Calculations on LiBiO2 (Ibam) with r2SCAN+D4 yield a hole mass in the lightest direction of 0.50 mₑ, a hole mass in the heaviest direction of 38.96 mₑ, a holes' distance to the next band at their edge of 0.36 eV and a mean hole mass within the layers of 0.73 mₑ.
With HSE06, we obtain for SbTeBr (#62) a theoretical band gap of 1.47 eV.
Calculations on ThCuSi (P-6m2) with r2SCAN yield a formation energy of -0.68 eV/atom.
Calculations on MgHg2ZnS4 (P2221) with r2SCAN yield a formation energy of -0.75 eV/atom.
Calculations on AgZn2GaTe4 (#82) with r2SCAN+rVV10 yield an electron effective mass of 0.11 m_e.
Calculations on WMoCl6 (C2/c) with r2SCAN+rVV10 yield a largest atomic moment of 1.57 μB and a magnetisation of 0.00 T.
Calculations on Ti2FeBe (Fm-3m) with PBE yield a density of 5.15 g/cm³, a cohesive energy of 5.03 eV/atom and a states at Fermi level of 0.53 per eV per atom.
With PET-MAD-S 1.6+D3(BJ) (machine-learned potential), we obtain for a sheet of GaS (R-3m) (1 layer) a cleavage energy of 0.33 J/m2.